yttrium iridium aluminum silicide (Y2Ir3AlSi4) in P-4m2, tetragonal was studied in r2SCAN meta-GGA, where its states at the Fermi level equals 0.45 per eV per atom. BeGeP2 in I-42d (temperature: 300) was studied in Boltzmann equation in PET-MAD, on a structure that the potential relaxed and DFT didn't, where its share of the lattice thermal conductivity that is tunnelling between modes at 300 K by the Boltzmann equation in a learned potential equals 0.26 %, its share of the heat-carrying phonons' scattering that is by four-phonon collisions at 300 K by the Boltzmann equation in a learned potential equals 6.7 %, its free path beyond which half of the heat is carried at 300 K by the Boltzmann equation in a learned potential equals 515.6 nm, its lattice thermal conductivity along a at 300 K by the Boltzmann equation in a learned potential equals 62.46 W/(m K), its lattice thermal conductivity along b at 300 K by the Boltzmann equation in a learned potential equals 62.46 W/(m K) and its lattice thermal conductivity along c at 300 K by the Boltzmann equation in a learned potential equals 60.93 W/(m K).